CoPd$_{2}$Te$_{2}$ (cobalt palladium telluride) [Ibam] / r2SCAN / hydrostatic bulk modulus 96.1 GPa
CrB-type GaLa [Cmcm] / r2SCAN / hydrostatic bulk modulus 48.0 GPa
Y$_{5}$Ga$_{2}$As (yttrium gallium arsenide) [I4/mcm] / r2SCAN / hydrostatic bulk modulus 60.0 GPa
Sr-Ca compound Sr$_{19}$Ca [P4/mmm] / r2SCAN / hydrostatic bulk modulus 12.4 GPa
Ba-Ca-Au compound BaCa$_{2}$Au [Cmcm] / r2SCAN / hydrostatic bulk modulus 18.5 GPa
CaZnO$_{2}$ (calcium zinc oxide) [Pna2$_{1}$] / r2SCAN / hydrostatic bulk modulus 73.2 GPa
Be$_{2}$BO$_{3}$I [R$\bar{3}$c] / r2SCAN / hydrostatic bulk modulus 78.1 GPa
La6PtP2S3 [C2/m] / r2SCAN+rVV10 / hydrostatic bulk modulus 78.0 GPa
SrCa$_{3}$Ti$_{4}$O$_{12}$ (strontium calcium titanium oxide) [Pm] / r2SCAN / hydrostatic bulk modulus 170 GPa
Hf-Ni-Ga compound Hf$_{4}$NiGa [P4/mcc] / r2SCAN / hydrostatic bulk modulus 130 GPa
V$_{3}$Cr$_{3}$Ge$_{2}$ (vanadium chromium germanide) [R32] / r2SCAN / hydrostatic bulk modulus 110 GPa
Zr$_{3}$In$_{2}$OF$_{12}$ [R$\bar{3}$m] / r2SCAN / hydrostatic bulk modulus 50.9 GPa
Mn$_{3}$CrO$_{6}$ (manganese chromium oxide) [P1] / r2SCAN+U / hydrostatic bulk modulus 187 GPa
La-Au-Zn compound La$_{5}$AuZn$_{4}$ [P4/mmm] / r2SCAN / hydrostatic bulk modulus 53.2 GPa
Nb-V-Cr-Ru compound NbVCrRu [P4mm] / r2SCAN / hydrostatic bulk modulus 164 GPa
Ho$_{4}$O$_{7}$BCl [P2$_{1}$/c] / r2SCAN / hydrostatic bulk modulus 119 GPa